Calculated properties

DFT-r2SCAN predicts that Ag4Cu3 (space group I4/mmm) has a volume of the conventional unit cell (14 atoms) of 207.2 Å³.

HSE12s predicts that Au2CdSnTe4 (space group I-42m) has a volume of the conventional unit cell (Z = 2) of 531.2 Å³ and a volume per atom of 33.20 Å³.

SevenNet-0 (machine-learned potential) predicts that ceria (cerium(IV) oxide) (space group Fm-3m) has a volume of the conventional unit cell of 163.2 Å³, a number of atoms in the cell of 12 and a volume per atom of 13.60 Å³.

DFT-r2SCAN gives HfN4Ti2Zr (space group Pmmm) a volume of the conventional unit cell of 86.40 Å³ and a number of formula units Z of 1.

HSEsol predicts that K2FeGe3Se8 (space group P21) has a volume of the conventional unit cell of 1612 Å³ and a number of formula units Z of 4.

DFT-r2SCAN gives FeRh2In (space group P4/mmm) a volume of the conventional unit cell of 59.79 Å³ and a number of formula units Z of 1.

DFT-r2SCAN gives Mg2HgO3 (space group R-3m) a volume of the conventional unit cell (hexagonal axes, Z = 3) of 212.0 Å³.

DFT-r2SCAN gives K12Al2O5 (space group F-43m) a volume of the conventional unit cell (Z = 8) of 7769 Å³ and a volume per atom of 51.11 Å³.

DFT-r2SCAN gives Cs7Sm2Zn7 (space group P-3m1) a volume of the conventional unit cell (Z = 1) of 957.6 Å³.

DFT-r2SCAN predicts that BaFeH8 (space group I-4m2) has a volume of the conventional unit cell (20 atoms) of 185.6 Å³.

DFT-PBE gives Rb2Pd3Te4 (space group Fddd) a volume of the conventional unit cell of 2394 Å³ and a number of formula units Z of 8.

DFT-r2SCAN gives BaIn4P (space group Cmcm) a volume of the conventional unit cell of 716.6 Å³ and a number of formula units Z of 4.

DFT-r2SCAN gives Si4TcTi (space group P4/mmm) a volume of the conventional unit cell (Z = 1) of 79.44 Å³.

PET-OMAD-S (machine-learned potential) gives Cu2InBTe2Se2 (space group P1) a volume of the conventional unit cell (8 atoms) of 181.1 Å³.

PET-MAD-S 1.6+D3(BJ) (machine-learned potential) predicts that Cu2S2Se2W (space group Cmm2) has a volume of the conventional unit cell of 317.2 Å³ and a number of atoms in the cell of 14.

vdW-DF3-opt1 gives PdRh (space group P-3m1) a volume of the conventional unit cell (Z = 2) of 57.11 Å³.

r²SCAN+rVV10 gives Bi16Te23 (space group R3m) a volume of the conventional unit cell (hexagonal axes, 117 atoms) of 4146 Å³ and a volume per atom of 35.44 Å³.

SCAN+rVV10 predicts that calcium tungsten oxide (CaWO4) (space group I41/a) has a volume of the conventional unit cell of 309.0 Å³, a number of atoms in the cell of 24 and a volume per atom of 12.87 Å³.

LDA+U predicts that Ag2BaGaGe (space group I4mm) has a volume of the conventional unit cell of 215.7 Å³ and a number of formula units Z of 2.

r²SCAN+D3(BJ) predicts that BaO6PdSrZr (space group F-43m) has a volume of the conventional unit cell of 530.5 Å³ and a number of formula units Z of 4.

DFT-PBEsol gives rock-salt CaSe (space group Fm-3m) a volume of the conventional unit cell of 202.1 Å³ and a number of atoms in the cell of 8.

rev-vdW-DF2 predicts that Ge3Ti5 (space group P63/mcm) has a volume of the conventional unit cell of 254.9 Å³ and a number of atoms in the cell of 16.

DFT-r2SCAN gives Y3BBr3 (space group I4132) a volume of the conventional unit cell of 1416 Å³ and a number of atoms in the cell of 56.

DFT-HSE06 gives zinc orthosilicate phase II a volume of the conventional unit cell (Z = 4) of 321.5 Å³.